First-principles data

[PET-MAD-S 1.6 (machine-learned potential)] InAuPdSn in P3m1, #156: unit cell volume (Z = 1) = 84.87 Å³, volume per atom = 21.22 Å³